Calculated properties

When Mg₂Ni₁₂P₇ [P-3] is calculated with r2SCAN, the states at the Fermi level is 0.67 per eV per atom.